## InGaTeSe in P3m1
r²SCAN+rVV10 and r²SCAN results
remark: signs depend on the cell's orientation
piezoelectric constant d15: 12.5 pC/N
piezoelectric constant d22: 8.0 pC/N
piezoelectric constant d31: -4.2 pC/N
piezoelectric constant d33: 8.0 pC/N

## Ba2ZnGe2O7 in P-421m
DFT-r2SCAN results
remark: signs depend on the cell's orientation
piezoelectric constant d14: 4.0 pC/N
piezoelectric constant d36: -0.9 pC/N

## ZnGeO3 (zinc metagermanate) in Amm2
DFT-r2SCAN results
remark: signs depend on the cell's orientation
piezoelectric constant d15: -3.5 pC/N
piezoelectric constant d24: 3.9 pC/N
piezoelectric constant d31: -0.4 pC/N
piezoelectric constant d32: 0.8 pC/N
piezoelectric constant d33: 3.0 pC/N

## Ag2Ga2TeS3 in C2
DFT-r2SCAN results
remark: signs depend on the cell's orientation
piezoelectric constant d34: 7.4 pC/N
piezoelectric constant d36: 6.6 pC/N

## CuAl5Se8 in C2
DFT-r2SCAN results
remark: signs depend on the cell's orientation
piezoelectric constant d34: -1.7 pC/N
piezoelectric constant d36: 0.2 pC/N

## Zr3Ni4Sb2As2 in I-42m
DFT-r2SCAN results
remark: signs depend on the cell's orientation
piezoelectric constant d14: 1.3 pC/N
piezoelectric constant d36: 2.3 pC/N

## NbOI3 (niobium oxide triiodide) in C2
r²SCAN+rVV10 and r²SCAN results
remark: signs depend on the cell's orientation
piezoelectric constant d34: -3.1 pC/N
piezoelectric constant d36: -0.2 pC/N

## beta-gallium oxyhydroxide
DFT-r2SCAN results
remark: signs depend on the cell's orientation
piezoelectric constant d15: -4.8 pC/N
piezoelectric constant d24: 8.5 pC/N
piezoelectric constant d31: -3.6 pC/N
piezoelectric constant d32: 4.4 pC/N
piezoelectric constant d33: 7.8 pC/N

## RhSnSbO6 in P4_2nm
DFT-r2SCAN results
remark: signs depend on the cell's orientation
piezoelectric constant d15: -0.4 pC/N
piezoelectric constant d31: -0.2 pC/N
piezoelectric constant d33: 0.3 pC/N

## ordered Sn0.25Ge0.5Si0.25 in I-42d
DFT-r2SCAN results
remark: signs depend on the cell's orientation
piezoelectric constant d14: 0.0 pC/N
piezoelectric constant d36: -0.6 pC/N

## Mg3SeS2 in Cc
DFT-r2SCAN results
remark: signs depend on the cell's orientation
piezoelectric constant d31: 2.7 pC/N
piezoelectric constant d32: 2.7 pC/N
piezoelectric constant d33: -5.4 pC/N
piezoelectric constant d35: -0.1 pC/N

## CdZnO2 in Pmn21
DFT-r2SCAN results
remark: signs depend on the cell's orientation
piezoelectric constant d15: 24.1 pC/N
piezoelectric constant d24: -19.4 pC/N
piezoelectric constant d31: 5.5 pC/N
piezoelectric constant d32: -14.7 pC/N
piezoelectric constant d33: 11.6 pC/N

## Gd3AlO6 in Cmc2_1
r²SCAN and HSE06 results
remark: signs depend on the cell's orientation
piezoelectric constant d15: 5.6 pC/N
piezoelectric constant d24: 1.9 pC/N
piezoelectric constant d31: -0.4 pC/N
piezoelectric constant d32: -2.0 pC/N
piezoelectric constant d33: 1.3 pC/N

## GaWMoO6 in Pc
r²SCAN+U and HSE06 results
remark: signs depend on the cell's orientation
piezoelectric constant d11: -1.4 pC/N
piezoelectric constant d12: -1.2 pC/N
piezoelectric constant d13: 1.5 pC/N
piezoelectric constant d15: 0.8 pC/N
piezoelectric constant d24: 1.2 pC/N
piezoelectric constant d26: -1.4 pC/N